Simulation summary

Zr4CuSnC2 [No. 187]; r2SCAN; reflectance dip wavelength 480 nm; reflectance at the dip 41 %
V2Ru3 [No. 139]; r2SCAN; reflectance dip wavelength 740 nm; reflectance at the dip 63 %
Y3MgIr2PdZn2 [No. 38]; r2SCAN; reflectance dip wavelength 470 nm; reflectance at the dip 52 %
MgZrCoRh [No. 99]; r2SCAN; reflectance dip wavelength 410 nm; reflectance at the dip 43 %
Ba2Mg4AgGe3 [No. 115]; r2SCAN; reflectance dip wavelength 580 nm; reflectance at the dip 38 %
CaIrGe3 [I4mm]; r2SCAN; reflectance dip wavelength 490 nm; reflectance at the dip 47 %
CaY3Au4 [No. 166]; r2SCAN; reflectance dip wavelength 450 nm; reflectance at the dip 28 %
Li3Pb [No. 225]; r2SCAN; reflectance dip wavelength 570 nm; reflectance at the dip 4 %
Fe5Al3 [No. 65]; r2SCAN; reflectance dip wavelength 650 nm; reflectance at the dip 46 %
La2CoGa10 [No. 139]; r2SCAN; reflectance dip wavelength 450 nm; reflectance at the dip 54 %
ScPt2Ge [No. 194]; r2SCAN; reflectance dip wavelength 480 nm; reflectance at the dip 34 %
ScNi [No. 62]; r2SCAN; reflectance dip wavelength 460 nm; reflectance at the dip 48 %